Ta3WIr4 (space group Pmmm) | r²SCAN | modulus of elasticity in shear: 139 GPa | Young's modulus of elasticity: 362 GPa | transverse contraction ratio: 0.30 | ρ_calc: 19.9 g/cc | bulk modulus (K): 307 GPa | universal anisotropy factor AU: 0.71
HfSn2S2Se4, nanosheet | GGA-PBEsol | EA: 5.57 eV